Computed values

At the PBEsol level, LaTaO4 (space group I41/a) (+3.6% biaxial strain in the (001) plane, other dimensions held) shows a min. optical phonon freq. at Γ (imag. as negative) of 77.71 cm-1.
According to MACE-MPA-0 (machine-learned potential), Pb2Sn2HgS5 (space group Cm) (biaxially strained by -0.75% in the (010) plane) has a min. optical phonon freq. at Γ (imag. as negative) of 22.00 cm-1.